{"formula": "CsCl-type SiCo", "sg": "Pm-3m", "xc": "DFT-PBE", "total spin moment [μB per formula unit]": 0.59}
{"formula": "ilmenite-type ZnGeO3", "sg": "R-3", "xc": "rev-vdW-DF2", "magnetic moment per formula unit [μB]": 0.00}
{"formula": "NdCu4Si2", "sg": "Cmmm, No. 65", "xc": "DFT (r2SCAN)", "remark": "4f moments left out", "total magnetic moment [μB per formula unit]": 0.00}
{"formula": "Ta6W3Mo", "sg": "P21/m, No. 11", "xc": "DFT (r2SCAN)", "total magnetic moment [μB/formula unit]": 0.00}
{"formula": "AgFeAsO4", "sg": "I-4, No. 82", "xc": "DFT (LDA)", "remark": "another spin order may be lower", "total magnetization per formula unit [Bohr magnetons]": 4.01}
{"formula": "Mn2CoSn", "sg": "F-43m, No. 216", "xc": "DFT-PBEsol", "remark": "doubtful; other calculations of this phase find no net moment", "magnetic moment per formula unit [μB]": 3.00}
{"formula": "CePdP", "sg": "P63/mmc, No. 194", "xc": "r2SCAN+rVV10", "magnetic moment [μB per formula unit]": 0.00}
{"formula": "V2GeO4F2", "sg": "Pnma, No. 62", "xc": "DFT (r2SCAN)", "remark": "other calculations of this phase find no net moment", "total magnetic moment [μB per formula unit]": 4.00}